According to PBEsol, Sn₃Ge₃S₄Te₂ (Cm, monoclinic) has an average volume per atom of 24.1 A^3/atom. At the r²SCAN+rVV10 level, Pmmn Cu3Al(021) on Fm-3m TbAs(100) shows a work of separation of 1.87 J/m2, a closest atomic contact across the interface of 2.37 Å and a contact potential difference V_CPD of 0.74 eV. At the r²SCAN level, Ti4AuGaN2 (P-6m2) shows a plasma frequency of 2.83 eV, a vF,rms of 2.63 ×10⁵ m/s, a resistivity–mean free path product (ρλ) of 18.9 ×10⁻¹⁶ Ω m², a minimum plasma frequency of 2.44 eV, a largest principal value of ωp of 3.01 eV and a resistivity scaling figure of merit ρλ for the best axis of 17.3 ×10⁻¹⁶ Ω m². At the TM level, Ba2MnZn2As2O2 (I4/mmm) (-0.5% biaxial strain in the (001) plane) shows a net magnetization of 0.54 μ_B/atom. According to r²SCAN with spin–orbit coupling, Pt₄Ni₅Co₂ (C2/m, monoclinic) has a magnetocrystalline anisotropy constant of 2.29 MJ/m³, a magnetic anisotropy energy (MAE) of 0.29 meV per magnetic atom, a μ₀H_a of 7.3 T, a magnetic hardness parameter κ of 2.16, a theoretical (BH)_max of 123 kJ/m³ and a spin magnetization of 0.79 T. According to r²SCAN, PtIr₂Mg₃YLa₂ (Amm2, orthorhombic) has a CIE L* of 79, a colour parameter a* of 0.00, a CIELAB b* of 0.00 and a C*ab of 0.00. At the r²SCAN level, Y2MgCBi (P4/mmm) shows an Y 4d partial density of states at the Fermi level per eV per Y atom of 0.63, a C 2p partial density of states at the Fermi level per eV per C atom of 0.11, a Bi 6s partial density of states at the Fermi level per eV per Bi atom of 0.020 and a Bi 6p partial density of states at the Fermi level per eV per Bi atom of 0.064. At the r²SCAN+rVV10 level, BeSr₂Ba₂O₅ (P1̄, triclinic) shows an average volume per atom of 16.2 A^3/atom. According to r²SCAN+SOC, LiSmSe2 (R-3m) has a net magnetization of 1.25 μ_B/atom. At the r²SCAN level, FeTi₂Hf₈Sb₅ (I422, tetragonal) shows a N(EF) with SOC of 0.67 per eV per atom. At the r²SCAN level, FrPb2F5 (I4/mmm) shows a mh* (harmonic average over directions) of 0.804 m_e. According to r²SCAN, BaRh2Ga2 (Fddd) has an ε2 at 3 eV excluding the intraband (Drude) term of 9.8 and an ε2 at 5 eV excluding the intraband (Drude) term of 5.0. At the r²SCAN+rVV10 level, Ba2CuAuSb2 (P-6m2) shows a bulk/shear modulus ratio of 1.64, a longitudinal acoustic velocity of 3.61 km/s, a vt of 2.09 km/s, an average speed of sound of 2.32 km/s, a ΘD of 223 K and an amorphous limit of the lattice thermal conductivity of 0.45 W/(m K). At the r²SCAN level, Al₄In₂La₃ (C2/m, monoclinic) shows a compression modulus of 61 GPa. At the r²SCAN level, La2NiPtSi4 (Amm2) shows a real part of the dielectric function at 633 nm of -1.2 and an Im(ε) at 633 nm of 18. According to HSE06 with r²SCAN's spin-orbit shift, the PtSeS/PtS₂ vdW heterojunction has a theoretical band gap Eg of the bottom layer of 2.62 eV and a theoretical band gap Eg of the top layer of 2.11 eV.